Computed values

At the r²SCAN+rVV10 level, melt-quenched amorphous Ge$_{17}$Sb$_{8}$Te$_{75}$ (at.%) (remark: a learned potential made the glass; this method failed its lab check; its conductivities tend to be low) shows an AF thermal conductivity at 100 K of 0.132 W m⁻¹ K⁻¹, an AF thermal conductivity at 150 K of 0.136 W m⁻¹ K⁻¹, an AF thermal conductivity at 200 K of 0.138 W m⁻¹ K⁻¹, an AF thermal conductivity at 250 K of 0.139 W m⁻¹ K⁻¹, an AF thermal conductivity at 400 K of 0.139 W m⁻¹ K⁻¹ and an AF thermal conductivity at 500 K of 0.140 W m⁻¹ K⁻¹.

At the PET-MAD-S 1.6 (machine-learned potential) level, SrPbSe2 [R-3m] shows a lowest zone-centre optic mode frequency (negative when imaginary) of 50.25 cm⁻¹, a mean κ$_{lat}$ (T = 300 K) of 1.597 W m⁻¹ K⁻¹, a phonon thermal conductivity κ$_{ph}$ in the plane normal to c at 300 K of 1.549 W m⁻¹ K⁻¹, a lattice contribution to the c-axis thermal conductivity at 300 K of 1.695 W m⁻¹ K⁻¹ and a Tr(κ$_{L}$)/3 at 300 K with zero isotopic mass variance of 1.605 W m⁻¹ K⁻¹.

According to r²SCAN+rVV10, the Mg$_{2}$CdTeSe$_{2}$(010) surface [Cmc2$_{1}$] has a specific surface energy of 0.50 J m⁻².

At the r²SCAN level, Co3In2Ge2 [C2/m] shows a nearest-neighbour bond length d(Co–Ge) of 2.33 Å and a nearest-neighbour bond length d(Co–In) of 2.59 Å.

According to r²SCAN, Gd3Lu13O24 [C2] has an occupation n_4f per Lu atom of 14, a DOS-weighted average of E − E$_{VBM}$ over occupied Lu 4f states of -1.67 eV, an occupation n_2p per O atom of 4.9 and a DOS-weighted average of E − E$_{VBM}$ over occupied O 2p states of -2.02 eV.

According to r²SCAN+rVV10, LiTlPbCl4 [P21/m] has a m$_{h}$* (9° from c) of 1.3 m0, a hole effective mass at 9° from the normal to the bc plane of 2.6 m0 and a b-axis hole mass m$_{h}$,b of 3.1 m0.

According to r²SCAN+rVV10, Sr3NbAs4 [Pnma] has a Fermi-level density of states of 0.11 per eV per atom.

According to rVV10, Bi$_{2}$S$_{2}$Te [C2/m] (under uniaxial strain of +1.5% in the [100] direction) (remark: doubtful: it relaxed to a cell whose proportions differ from the given one's by over 8%) has a calculated E$_{gap}$ of 0.86 eV.

At the r²SCAN level, CsRbNpO$_{4}$ [I4mm] shows an E above hull of 5 meV/atom, an energy of cohesion of 5.15 eV/atom, a crystal density of 6.26 g/cm3 and a heat of formation with spin-orbit effects included of -2.731 eV/atom.

At the r²SCAN level, YPt$_{5}$ [P6/mmm] shows a zz component of the Y electric-field-gradient tensor in its principal axis system of 10.4 ×10²¹ V/m² and a quadrupole asymmetry parameter for yttrium of 0.00.

At the r²SCAN with HSE06 band edges level, interstitial N in alpha-quartz SiO2 [P3221] (in the growth that favours it most) (remark: further charges may be stable) shows a formation energy in the +1 charge state with the Fermi level at the valence band maximum of 3.33 eV, a formation energy in the 0 charge state with the Fermi level at the valence band maximum of 5.54 eV, a formation energy in the -1 charge state with the Fermi level at the valence band maximum of 10.27 eV, a formation energy in the -2 charge state with the Fermi level at the valence band maximum of 17.02 eV and a formation energy in the -3 charge state with the Fermi level at the valence band maximum of 22.75 eV.

According to r²SCAN+U+rVV10, Ag3VCl7 [Cm] has a nearest-neighbour bond length d(V–Cl) of 2.24 Å and a nearest-neighbour bond length d(Ag–Cl) of 2.49 Å.

At the r²SCAN level, NaBiTi$_{2}$O$_{6}$ [Imm2] (remark: doubtful) shows a m$_{e}$* of 0.94 m0.

According to r²SCAN+rVV10, C$_{12}$H$_{10}$Cl$_{2}$NNaO$_{5}$ [P$\bar{1}$] has a calculated E$_{gap}$ of 1.40 eV.

At the r²SCAN level, TiFeAl [Cmcm] shows a Curie temperature of 732 K, a mean-field transition temperature T$_{MF}$ of 1070 K, a Curie–Weiss temperature of 1070 K and a spin wave (SW) bandwidth W$_{SW}$ of 759 meV.

At the r²SCAN level, Hf$_{3}$N$_{4}$ [C2/m] shows an electron Fröhlich coupling constant of 0.996, a stabilisation energy of the electron polaron of 77 meV, an electron polaron effective mass of 0.68 m0 and a mean polar LO phonon energy of 76 meV.